Formula; Symmetry; Functional; Result
tetragonal MgFeAlO₄; P4₁22, no. 91; r2SCAN+U; "energy above the convex hull 26 meV per atom; crystal density 4.01 g/cm^3"
monoclinic Rb₆Au₂H₃Br; C2/m, no. 12; r2SCAN+rVV10; "energy above the convex hull 30 meV per atom; energy of cohesion 2.28 eV atom⁻¹; crystal density 4.35 g/cm^3; heat of formation with spin-orbit effects included -0.512 eV atom⁻¹"
trigonal CsNaTcF₆; P3̄1c, no. 163; r2SCAN meta-GGA; "energy above the convex hull 27 meV per atom; energy of cohesion 4.29 eV atom⁻¹; crystal density 3.36 g/cm^3"
monoclinic RaLuF₅; C2/c, no. 15; r2SCAN meta-GGA; "energy above the convex hull 13 meV per atom; energy of cohesion 5.74 eV atom⁻¹; crystal density 7.69 g/cm^3; heat of formation with spin-orbit effects included -4.284 eV atom⁻¹"
tetragonal Cs₂TcCl₅F; I4mm, no. 107; r2SCAN+rVV10; "energy above the convex hull 22 meV per atom; energy of cohesion 3.70 eV atom⁻¹; crystal density 3.65 g/cm^3"
monoclinic CsCaHgBr₅; C2/c, no. 15; r2SCAN+rVV10; "energy above the convex hull 48 meV per atom; energy of cohesion 2.96 eV atom⁻¹; crystal density 4.35 g/cm^3; heat of formation with spin-orbit effects included -1.563 eV atom⁻¹"
trigonal TlNi₂S₃; P3̄m1, no. 164; r2SCAN meta-GGA; "energy above the convex hull 0.0 meV per atom; energy of cohesion 3.86 eV atom⁻¹; crystal density 5.99 g/cm^3; heat of formation with spin-orbit effects included -0.469 eV atom⁻¹"
monoclinic Mg₃Sc₂UN₆; C2/m, no. 12; r2SCAN meta-GGA; "energy above the convex hull 31 meV per atom; energy of cohesion 5.52 eV atom⁻¹; crystal density 5.81 g/cm^3; heat of formation with spin-orbit effects included -1.593 eV atom⁻¹"
monoclinic ZrH₂Cl₆; C2/c, no. 15; r2SCAN+rVV10; "energy above the convex hull 8 meV per atom; energy of cohesion 3.53 eV atom⁻¹; crystal density 2.43 g/cm^3"
LiTl4F5; I4/m; r2SCAN meta-GGA; "energy above the convex hull 11 meV per atom; energy of cohesion 3.56 eV atom⁻¹; crystal density 8.38 g/cm^3; heat of formation with spin-orbit effects included -2.060 eV atom⁻¹"
monoclinic Cs₃LaBi₂Te₆; C2/m, no. 12; r2SCAN+rVV10; "energy above the convex hull 7 meV per atom; energy of cohesion 3.30 eV atom⁻¹; crystal density 5.77 g/cm^3; heat of formation with spin-orbit effects included -1.028 eV atom⁻¹"
monoclinic C₁₀H₆Br₆HgN₂; C2/m, no. 12; r2SCAN+rVV10; "energy above the convex hull 281 meV per atom; energy of cohesion 4.42 eV atom⁻¹; crystal density 3.47 g/cm^3; heat of formation with spin-orbit effects included -0.005 eV atom⁻¹"
BiMg2FeO6; R3; r2SCAN+U; "energy above the convex hull 21 meV per atom; crystal density 6.11 g/cm^3; heat of formation with spin-orbit effects included -1.958 eV atom⁻¹"
cubic Ba₂MnUO₆; Fm3̄m, no. 225; r2SCAN+U; "energy above the convex hull 0.0 meV per atom; crystal density 7.22 g/cm^3"
hexagonal LaCeH₂Br₄; P6̄m2, no. 187; r2SCAN+rVV10; "energy above the convex hull 1 meV per atom; energy of cohesion 4.18 eV atom⁻¹; crystal density 4.99 g/cm^3"
cubic Cs₂CoF₆; Fm3̄m, no. 225; r2SCAN+U; "energy above the convex hull 0.0 meV per atom; crystal density 4.13 g/cm^3"